Computed values

r2SCAN predicts that TiCu4Zn3 (space group P4/mmm, tetragonal) has an electron occupation of the 3d subshell per titanium atom of 3.2, an occupied Ti 3d band center relative to the Fermi level of -1.90 eV, an electron occupation of the 3d subshell per copper atom of 9.8, an occupied Cu 3d band center relative to the Fermi level of -3.46 eV, an electron occupation of the 3d subshell per zinc atom of 10 and an occupied Zn 3d band center relative to the Fermi level of -7.56 eV.

r2SCAN+U predicts that FeP3O9 (space group Cc) has an electron occupation of the 3d subshell per iron atom of 5.5, a barycentre of the filled part of the Fe 3d band referenced to the valence band edge Ev of -5.63 eV, an electron occupation of the 3p subshell per phosphorus atom of 1.1, a barycentre of the filled part of the P 3p band referenced to the valence band edge Ev of -5.93 eV, an electron occupation of the 2p subshell per oxygen atom of 5.1 and a barycentre of the filled part of the O 2p band referenced to the valence band edge Ev of -3.05 eV.

r2SCAN+rVV10 gives GeSe (space group Cmcm, orthorhombic) an electron occupation of the 4s subshell per germanium atom of 1.9, a barycentre of the filled part of the Ge 4s band referenced to the valence band edge Ev of -7.18 eV, an electron occupation of the 4p subshell per germanium atom of 1.9, an electron occupation of the 4p subshell per selenium atom of 4.3 and a barycentre of the filled part of the Se 4p band referenced to the valence band edge Ev of -3.33 eV.

r2SCAN predicts that ordered ZnSiAs1.5P0.5 (space group C2, monoclinic) has an electron occupation of the 3d subshell per zinc atom of 10, a barycentre of the filled part of the Zn 3d band referenced to the valence band edge Ev of -6.94 eV, an electron occupation of the 3p subshell per silicon atom of 2.4, an electron occupation of the 4s subshell per arsenic atom of 1.6, a barycentre of the filled part of the As 4s band referenced to the valence band edge Ev of -11.02 eV and an electron occupation of the 4p subshell per arsenic atom of 4.0.

r2SCAN gives PbTmCuSe3 (space group Pnma) an electron occupation of the 6s subshell per lead atom of 2.0, a barycentre of the filled part of the Pb 6s band referenced to the valence band edge Ev of -7.84 eV, an electron occupation of the 6p subshell per lead atom of 1.5, an electron occupation of the 5d subshell per thulium atom of 1.9, an electron occupation of the 3d subshell per copper atom of 9.7 and a barycentre of the filled part of the Cu 3d band referenced to the valence band edge Ev of -1.95 eV.

r2SCAN+rVV10 gives C9H17NO3 (space group P21, monoclinic) an electron occupation of the 2p subshell per nitrogen atom of 3.8 and a barycentre of the filled part of the N 2p band referenced to the valence band edge Ev of -4.58 eV.

r2SCAN+rVV10 gives PaSeBr2 (space group P21/m) an electron occupation of the 6d subshell per protactinium atom of 2.3, an electron occupation of the 5f subshell per protactinium atom of 1.8, a barycentre of the filled part of the Pa 5f band referenced to the valence band edge Ev of -1.09 eV, an electron occupation of the 4p subshell per selenium atom of 4.3, a barycentre of the filled part of the Se 4p band referenced to the valence band edge Ev of -2.87 eV and an electron occupation of the 4p subshell per bromine atom of 5.2.

r2SCAN predicts that CoRhAl2 (space group P4/mmm, tetragonal) has an electron occupation of the 3d subshell per cobalt atom of 8.0, an occupied Co 3d band center relative to the Fermi level of -2.06 eV, an electron occupation of the 4d subshell per rhodium atom of 8.5, an occupied Rh 4d band center relative to the Fermi level of -3.57 eV, an electron occupation of the 3p subshell per aluminum atom of 2.2 and an occupied Al 3p band center relative to the Fermi level of -4.48 eV.

r2SCAN gives CaPdAgGe2 (space group I-4m2, tetragonal) an electron occupation of the 4p subshell per germanium atom of 3.3 and an occupied Ge 4p band center relative to the Fermi level of -3.07 eV.

r2SCAN+rVV10 gives Cs2KTlAs2 (space group Ibam, orthorhombic) an electron occupation of the 6p subshell per thallium atom of 1.8, an electron occupation of the 4s subshell per arsenic atom of 1.7, a barycentre of the filled part of the As 4s band referenced to the valence band edge Ev of -9.34 eV, an electron occupation of the 4p subshell per arsenic atom of 4.2 and a barycentre of the filled part of the As 4p band referenced to the valence band edge Ev of -0.99 eV.

r2SCAN+U gives Ca2Fe22O33 (space group P1, triclinic) an electron occupation of the 3d subshell per iron atom of 5.8, a barycentre of the filled part of the Fe 3d band referenced to the valence band edge Ev of -6.33 eV, an electron occupation of the 2p subshell per oxygen atom of 5.2 and a barycentre of the filled part of the O 2p band referenced to the valence band edge Ev of -4.34 eV.

r2SCAN predicts that ZrFeAs2 (space group P4/nmm) has an electron occupation of the 4d subshell per zirconium atom of 3.2, an occupied Zr 4d band center relative to the Fermi level of -3.49 eV, an electron occupation of the 3d subshell per iron atom of 6.7, an occupied Fe 3d band center relative to the Fermi level of -3.18 eV, an electron occupation of the 4s subshell per arsenic atom of 1.6 and an occupied As 4s band center relative to the Fermi level of -12.16 eV.

r2SCAN predicts that Ti4InC2As (space group P-6m2, hexagonal) has an electron occupation of the 2p subshell per carbon atom of 3.4, an occupied C 2p band center relative to the Fermi level of -3.39 eV, an electron occupation of the 4s subshell per arsenic atom of 1.6, an occupied As 4s band center relative to the Fermi level of -11.25 eV, an electron occupation of the 4p subshell per arsenic atom of 3.7 and an occupied As 4p band center relative to the Fermi level of -3.41 eV.

r2SCAN predicts that V4GaPN2 (space group P-6m2, hexagonal) has an electron occupation of the 3d subshell per vanadium atom of 3.8, an occupied V 3d band center relative to the Fermi level of -2.82 eV, an electron occupation of the 4s subshell per gallium atom of 1.2, an occupied Ga 4s band center relative to the Fermi level of -6.63 eV, an electron occupation of the 4p subshell per gallium atom of 2.3 and an occupied Ga 4p band center relative to the Fermi level of -3.43 eV.

r2SCAN predicts that CrFeRuSi (space group F-43m) has an electron occupation of the 3p subshell per silicon atom of 2.9 and a barycentre of the filled part of the Si 3p band referenced to the valence band edge Ev of -4.66 eV.

r2SCAN gives KNa3Pa4O12 (space group Im-3) an electron occupation of the 2p subshell per oxygen atom of 4.7 and a barycentre of the filled part of the O 2p band referenced to the valence band edge Ev of -1.78 eV.